Simulation summary

r²SCAN run on mercury aluminum oxide HgAl4O7 in C2/c finished: effective electron mass at 18° to the ab-plane normal = 0.45 m_e, conduction-band effective mass along b = 0.50 m_e, electron effective mass m_e* at 18° from a = 0.56 m_e
r²SCAN run on cesium rhenium oxide Cs3ReO5 in Cmcm finished: electron effective mass m_e* along the c direction = 2.2 m_e, m_e* along a = 2.3 m_e, conduction-band effective mass along b = 2.5 m_e
r2SCAN+rVV10 run on cesium gallium neptunium bromide Cs2GaNpBr6 in C2/m finished: electron effective mass at 5° from the normal to the bc plane = 37 m_e, conduction-band effective mass at 5° from the c axis = 47 m_e, conduction-band effective mass along b = 47 m_e
r2SCAN+rVV10 run on zirconium selenide ZrSe3 in P21/m finished: electron effective mass at 3° from the normal to the bc plane = 0.14 m_e, conduction-band effective mass at 3° from the c axis = 2.9 m_e, conduction-band effective mass along b = 7.3 m_e